Calculated properties

1. MgNiAu6 (space group P4/mmm): r²SCAN Mg-site Vzz -0.13 ×10²¹ V/m², EFG asymmetry (Mg) 0.00, magnitude of the Mg quadrupole coupling constant 0.624 MHz, Mg NQR frequency ν_NQR (highest line) 0.187 MHz, Ni-site Vzz -0.65 ×10²¹ V/m², EFG asymmetry (Ni) 0.00
2. PtIrRh2La8 (space group #10): r²SCAN Rh-site Vzz -9.09 ×10²¹ V/m², EFG asymmetry (Rh) 0.75
3. Sc2PtCuGa4 (space group Amm2): r²SCAN Cu-site Vzz 2.01 ×10²¹ V/m², EFG asymmetry (Cu) 0.14, magnitude of the Cu quadrupole coupling constant 10.7 MHz, Cu NQR frequency ν_NQR (highest line) 5.36 MHz
4. C10H9BrO5 (space group P-1): r²SCAN+rVV10 Br-site Vzz 79.5 ×10²¹ V/m², EFG asymmetry (Br) 0.20, magnitude of the Br quadrupole coupling constant 593 MHz, Br NQR frequency ν_NQR (highest line) 299 MHz
5. SrMgPd (space group Pnma): r²SCAN Sr-site Vzz 2.99 ×10²¹ V/m², EFG asymmetry (Sr) 0.03, magnitude of the Sr quadrupole coupling constant 22.0 MHz, Sr NQR frequency ν_NQR (highest line) 3.67 MHz, Mg-site Vzz 0.08 ×10²¹ V/m², EFG asymmetry (Mg) 0.31
6. Ga2PbI6 (space group #146): r²SCAN+rVV10 Pb-site Vzz -3.63 ×10²¹ V/m², EFG asymmetry (Pb) 0.00
7. MgV4O10·4H2O (space group #2): r²SCAN+U Mg-site Vzz 0.98 ×10²¹ V/m², EFG asymmetry (Mg) 0.29, magnitude of the Mg quadrupole coupling constant 4.71 MHz, Mg NQR frequency ν_NQR (highest line) 1.39 MHz
8. CuLi3O3 (space group #136): r²SCAN Cu-site Vzz -10.1 ×10²¹ V/m², EFG asymmetry (Cu) 0.10, magnitude of the Cu quadrupole coupling constant 53.8 MHz, Cu NQR frequency ν_NQR (highest line) 26.9 MHz
9. Fe3CrMo2 (space group #166): r²SCAN Mo-site Vzz 0.82 ×10²¹ V/m², EFG asymmetry (Mo) 0.00, magnitude of the Mo quadrupole coupling constant 0.435 MHz, Mo NQR frequency ν_NQR (highest line) 0.130 MHz, Cr-site Vzz -0.83 ×10²¹ V/m², EFG asymmetry (Cr) 0.00
10. Sc6PtAs2Se3 (space group C2/m): r²SCAN As-site Vzz -0.50 ×10²¹ V/m², EFG asymmetry (As) 0.03, magnitude of the As quadrupole coupling constant 3.78 MHz, As NQR frequency ν_NQR (highest line) 1.89 MHz
11. ZnPd4Ti2Mg (space group #166): r²SCAN Mg-site Vzz -0.06 ×10²¹ V/m², EFG asymmetry (Mg) 0.00, magnitude of the Mg quadrupole coupling constant 0.313 MHz, Mg NQR frequency ν_NQR (highest line) 0.094 MHz, Ti-site Vzz 0.25 ×10²¹ V/m², EFG asymmetry (Ti) 0.00
12. TlCsSiTeSe2 (space group #12): r²SCAN+rVV10 Cs-site Vzz 3.95 ×10²¹ V/m², EFG asymmetry (Cs) 0.67, magnitude of the Cs quadrupole coupling constant 0.327 MHz, Cs NQR frequency ν_NQR (highest line) 0.067 MHz, Tl-site Vzz 17.5 ×10²¹ V/m², EFG asymmetry (Tl) 0.90
13. SnMg2LaSi (space group #107): r²SCAN La-site Vzz 4.58 ×10²¹ V/m², EFG asymmetry (La) 0.00, magnitude of the La quadrupole coupling constant 22.8 MHz, La NQR frequency ν_NQR (highest line) 4.89 MHz, Mg-site Vzz 0.28 ×10²¹ V/m², EFG asymmetry (Mg) 0.23
14. Ni3Mn2Si (space group #194): r²SCAN Mn-site Vzz -2.48 ×10²¹ V/m², EFG asymmetry (Mn) 0.00, magnitude of the Mn quadrupole coupling constant 19.8 MHz, Mn NQR frequency ν_NQR (highest line) 5.94 MHz, Ni-site Vzz -2.84 ×10²¹ V/m², EFG asymmetry (Ni) 0.16
15. HfN (space group #194): r²SCAN Hf-site Vzz 1.96 ×10²¹ V/m², EFG asymmetry (Hf) 0.00, magnitude of the Hf quadrupole coupling constant 160 MHz, Hf NQR frequency ν_NQR (highest line) 34.3 MHz, N-site Vzz -1.74 ×10²¹ V/m², EFG asymmetry (N) 0.00
16. RhZr2Sc (space group #71): r²SCAN Sc-site Vzz 1.79 ×10²¹ V/m², EFG asymmetry (Sc) 0.51, magnitude of the Sc quadrupole coupling constant 9.53 MHz, Sc NQR frequency ν_NQR (highest line) 1.99 MHz, Zr-site Vzz 8.66 ×10²¹ V/m², EFG asymmetry (Zr) 0.36